Calculated properties

We ran r2SCAN+rVV10 on RuCaGe (space group No. 129) and found that its cell volume (Z = 2) is 122.1 Å³ and its volume per atom is 20.35 Å³.
When BiSn5Se6 (space group P-1) is calculated with rev-vdW-DF2, the cell volume (Z = 2) is 654.5 Å³.
We ran DFT (PBEsol) on PtPdSi2 (space group Pmc21) and found that its cell volume is 118.2 Å³, its number of atoms in the cell is 8 and its volume per atom is 14.78 Å³.
When HfNbMo2C4 (space group Pmm2) is calculated with rev-vdW-DF2, the cell volume (Z = 1) is 88.70 Å³.
When Ga3BP4 (space group No. 38) is calculated with HSE06 hybrid DFT, the cell volume is 288.4 Å³ and the number of atoms in the cell is 16.
When Y2ZnGeN4 (space group I-4) is calculated with r2SCAN+D3(BJ)-ATM, the cell volume is 229.7 Å³ and the number of formula units Z is 2.
We ran DFT (PBE) on MoW2C3 (space group R32) and found that its cell volume (hexagonal axes, Z = 3) is 188.4 Å³.
We ran r2SCAN meta-GGA on PdSrF6 (space group No. 166) and found that its cell volume (hexagonal axes) is 313.9 Å³, its number of formula units Z is 3 and its volume per atom is 13.08 Å³.
We ran r2SCAN meta-GGA on Al5PtTi (space group No. 123) and found that its cell volume (Z = 1) is 114.0 Å³.
When Zn(C3H2O2N3)(HCO2) (space group Pca21) is calculated with r2SCAN meta-GGA, the cell volume is 712.2 Å³ and the number of formula units Z is 4.
We ran r2SCAN meta-GGA on Ti3B2N2 (space group No. 166) and found that its cell volume (hexagonal axes, 21 atoms) is 190.5 Å³ and its volume per atom is 9.070 Å³.
We ran DFT (PBEsol) on W6Mo (space group Fmmm) and found that its cell volume (28 atoms) is 438.8 Å³.
We ran DFT (PBE) on hexagonal yttrium monoaluminate and found that its cell volume (10 atoms) is 120.0 Å³.
We ran GFN1-xTB (tight binding) on Zr2Se (space group No. 164) and found that its cell volume is 80.98 Å³ and its number of atoms in the cell is 3.
We ran DFT (PBEsol) on SbAsSe (space group No. 129) and found that its cell volume (6 atoms) is 134.5 Å³.
We ran DFT (PBEsol) on Ni2LiP2 (space group No. 139) and found that its cell volume (10 atoms) is 126.4 Å³.
We ran MACE-MPA-0 (a learned potential that was trained on PBE), at its own relaxed structure and not DFT's on anhydrous lithium hydroxide (space group No. 129) and found that its cell volume is 64.68 Å³, its number of formula units Z is 2 and its volume per atom is 10.78 Å³.
When AlZrHfSc (space group No. 47) is calculated with r2SCAN meta-GGA, the cell volume (Z = 1) is 82.60 Å³.
We ran DFT-LDA on GaAl3As2Sb2 (space group Cm) and found that its cell volume is 402.8 Å³ and its number of formula units Z is 2.
We ran MACE-MPA-0 (machine-learned potential) on AlGa3In2As5P (space group No. 8) and found that its cell volume (Z = 2) is 601.9 Å³ and its volume per atom is 25.08 Å³.
We ran r2SCAN meta-GGA on Ir3Mn (space group No. 166) and found that its cell volume (hexagonal axes, Z = 3) is 167.6 Å³.
When TiLa2SrO6 (space group No. 155) is calculated with DFT (PBEsol), the cell volume (hexagonal axes, 30 atoms) is 508.1 Å³.
When ScCo6Ge6 (space group P-62m) is calculated with r2SCAN meta-GGA, the cell volume (13 atoms) is 166.8 Å³.
When Sn2InTi6 (space group No. 189) is calculated with r2SCAN+SOC, the cell volume is 170.8 Å³ and the number of atoms in the cell is 9.